r2SCAN gives PtAgC [#12] a cell volume of 2055 Å³ and a number of atoms in the cell of 144.
r2SCAN+rVV10 predicts that SiOS [C2] has a cell volume of 241.6 Å³ and a number of atoms in the cell of 12.
PBEsol predicts that Lu2AlGaB8 [#38] has a cell volume of 234.7 Å³ and a number of formula units Z of 2.
HSEsol gives SrMg7Hg8Cd16Se32 [#111] a cell volume of 1791 Å³ and a number of formula units Z of 1.
HSE06 predicts that Rh2ZnPtBi8 [#139] has a cell volume (Z = 2) of 618.5 Å³.
r2SCAN+rVV10 gives BaErAgTe3 [#63] a cell volume of 758.2 Å³ and a number of formula units Z of 4.
r2SCAN gives Y4Ru2CuZn [#166] a cell volume (hexagonal axes, Z = 3) of 490.8 Å³.
r2SCAN predicts that TaPt [Pmma] has a cell volume (Z = 2) of 64.75 Å³ and a volume per atom of 16.19 Å³.
r2SCAN predicts that Pd3As [#82] has a cell volume (32 atoms) of 489.9 Å³ and a volume per atom of 15.31 Å³.
PBEsol gives Cd2SePo [#122] a cell volume (16 atoms) of 518.6 Å³.
GFN1-xTB (tight binding) predicts that boron nitride [#42] has a cell volume (Z = 4) of 74.28 Å³.
r2SCAN-L gives LaNiGe2Sn [#107] a cell volume (Z = 2) of 207.6 Å³.
optB88-vdW gives Cd2Hg2SSeTe2 [#38] a cell volume of 515.1 Å³ and a number of atoms in the cell of 16.
r2SCAN+rVV10 gives W2ZrMoS8 [#25] a cell volume of 228.4 Å³ and a number of atoms in the cell of 12.
r2SCAN gives ErAg2In [#225] a cell volume (16 atoms) of 327.7 Å³.
PET-OMat-S (machine-learned potential) predicts that chalcopyrite cadmium tin arsenide [#122] has a cell volume (Z = 4) of 473.7 Å³ and a volume per atom of 29.61 Å³.
r2SCAN gives Au2IrO3 [#6] a cell volume (Z = 13) of 1123 Å³.
r2SCAN+U gives Na3Zn2NiF9 [P-3m1] a cell volume of 187.3 Å³ and a number of atoms in the cell of 15.
HSE06+D3(BJ) gives Ga2Al2Te5Se [Cm] a cell volume of 527.9 Å³, a number of formula units Z of 2 and a volume per atom of 26.40 Å³.
MACE-MPA-0 (machine-learned potential) gives manganese pyrovanadate [#12] a cell volume of 297.2 Å³, a number of formula units Z of 2 and a volume per atom of 13.51 Å³.
r2SCAN gives PtPd5 [#65] a cell volume (12 atoms) of 179.5 Å³.
PET-OMat-S (machine-learned potential) predicts that RhAgCd2 [#225] has a cell volume (16 atoms) of 287.5 Å³ and a volume per atom of 17.97 Å³.
r2SCAN gives NbPdSi [#62] a cell volume (Z = 4) of 180.9 Å³ and a volume per atom of 15.07 Å³.
r2SCAN gives AgBC4N4 [P-43m] a cell volume (10 atoms) of 188.9 Å³.
PET-OMAD-S (machine-learned potential) predicts that B2AlN3 [P3m1] has a cell volume (6 atoms) of 44.30 Å³.
r2SCAN+U gives CsNiO2 [#2] a cell volume of 876.0 Å³ and a number of atoms in the cell of 40.
optB86b-vdW predicts that YGG (yttrium gallium garnet) has a cell volume of 1877 Å³ and a number of atoms in the cell of 160.
MACE-MPA-0 (machine-learned potential) gives AlGa2N3 [#164] a cell volume of 55.61 Å³ and a number of formula units Z of 1.
EAM (force field) gives Pt5Au3 [#166] a cell volume (hexagonal axes) of 377.4 Å³ and a number of formula units Z of 3.
BLYP predicts that NbFeP [F-43m] has a cell volume (Z = 4) of 179.6 Å³.
r2SCAN predicts that Na2TcO3 [#12] has a cell volume (24 atoms) of 271.4 Å³.
r2SCAN+rVV10 predicts that Ba2InPb [Amm2] has a cell volume of 326.6 Å³ and a number of formula units Z of 2.